First-principles data

| formula | space group | functional | result |
|---|---|---|---|
| AsB₂P | P-4m2, tetragonal | PBEsol+D3(BJ) | unit cell volume (4 atoms) 49.09 Å³ |
| K2AlF5 | P4/mmm | HSE | unit cell volume (8 atoms) 133.0 Å³ |
| Au₂HfZr | Pmmm, orthorhombic | HSE | unit cell volume 77.71 Å³; number of formula units Z 1 |
| ordered Si₀.₅Sn₀.₅ | P6₃mc, hexagonal | GGA-PBE | unit cell volume (4 atoms) 112.6 Å³ |
| Br₂H₂OSZr₂ | Pm, monoclinic | rev-vdW-DF2 | unit cell volume (Z = 1) 136.8 Å³; volume per atom 17.10 Å³ |
| Ra2LaMoO6 | Fm-3m | HSE | unit cell volume 649.2 Å³; number of formula units Z 4; volume per atom 16.23 Å³ |
| Ga₃InSb₄ | Pmm2, orthorhombic | PBE+D3 | unit cell volume 249.6 Å³; number of formula units Z 1 |
| CuI₄Sb | P2/m, monoclinic | MACE-MPA-0+D3(BJ) (machine-learned potential) | unit cell volume 205.3 Å³; number of formula units Z 1; volume per atom 34.22 Å³ |
| perovskite KZnF3 | Pm-3m | r²SCAN | unit cell volume (5 atoms) 66.44 Å³ |
| TiMn2 | P63/mmc | r2SCAN+rVV10 | unit cell volume 167.3 Å³; number of atoms in the cell 12 |
| GdLuO₃ | R3c, rhombohedral | r²SCAN | unit cell volume (hexagonal axes) 429.9 Å³; number of formula units Z 6 |
| ScBN2 | P3m1 | GGA-PBE | unit cell volume (4 atoms) 41.26 Å³ |